- chalcopyrite MgP₂Sn: HSE06 hybrid DFT high-frequency dielectric constant 7.81, refractive index 2.79, double refraction 0.092, reflectance R (hν < E_g) 0.224, electronic polarizability volume 16.6 Å³ per formula unit